Simulation summary

We ran r²SCAN on Eu3Rh4Pb13 (Pm-3n) and found that its calculated E_gap is 0.0 eV.
We ran r2SCAN+rVV10 on Li2TlVSe4 (I-42m) and found that its energy above the ground-state hull is 62 meV per atom, its atomization energy per atom is 3.56 eV per atom, its D_calc is 4.88 g/cm3 and its spin-orbit-corrected formation energy per atom is -0.879 eV per atom.
We ran r²SCAN on Ba2Zn4Sn3Ge (P-4m2) and found that its D_calc is 6.50 g/cm3.
When Na2ZrGeO5 (P21/c) is calculated with r²SCAN, the number of 2p electrons per oxygen atom in filled states is 5.1 and the VBM-referenced center of mass of the occupied O 2p partial DOS is -2.06 eV.
We ran r²SCAN on Zr10RhSnSb4 (I422) and found that its atomic volume is 22 Å³ per atom.
We ran r²SCAN on LaGdZn2Sb2O2 (P4mm) and found that its atomic volume is 21 Å³ per atom.
We ran r²SCAN on Pu6VO12 (R-3) and found that its μ_V is 1.55 μB.
When YOBr (P4/nmm) is calculated with TASK, the hole effective mass (harmonic mean over directions) is 1.089 m_0.